Simulation summary

With r2SCAN+rVV10, we obtain for MoSe4Cl in P-1, no. 2 a distance to the next valence band of 0.28 eV.
Calculations on RbCuH2 in Fddd, no. 70 with r²SCAN yield a distance to the next valence band of 0.03 eV.
With r²SCAN, we obtain for NaAlSe2 in C2/c, no. 15 a distance to the next valence band of 0.00 eV.
With r2SCAN+rVV10, we obtain for C12H8Br2N2O2Ru in Pc, no. 7 a distance to the next valence band of 0.05 eV.
Calculations on RbPSe6 in Pca21, no. 29 with r2SCAN+rVV10 yield a distance to the next valence band of 0.00 eV.
Calculations on Y6PdBr10 in P-1, no. 2 with r2SCAN+rVV10 yield a distance to the next valence band of 0.14 eV.
Calculations on ZnAlAsSe in R3m, no. 160 with r²SCAN yield a distance to the next valence band of 0.00 eV.
Calculations on BeSeO3·H2O in P212121, no. 19 with r²SCAN yield a distance to the next valence band of 0.00 eV.
With r²SCAN, we obtain for alpha-LiUO2(PO4) a distance to the next valence band of 0.02 eV.
With r²SCAN, we obtain for Ca3Al2O6 in I4/mmm, no. 139 a distance to the next valence band of 0.16 eV.
With r2SCAN+rVV10, we obtain for C20H10Cl2N2O2 in P-1, no. 2 a distance to the next valence band of 0.77 eV.
With r2SCAN+rVV10, we obtain for C12H15Cl2NO4 in P-1, no. 2 a distance to the next valence band of 0.02 eV.
With r²SCAN, we obtain for InVO4 in Pnc2, no. 30 a distance to the next valence band of 0.05 eV.
Calculations on Cu2ZnTiS4 in I-42m with r²SCAN yield a distance to the next valence band of 0.00 eV.
With r2SCAN+rVV10, we obtain for K2Y2TiS6 in C2/m, no. 12 a distance to the next valence band of 0.00 eV.
With r²SCAN, we obtain for NaLiAlF5 in C2/c a distance to the next valence band of 0.03 eV.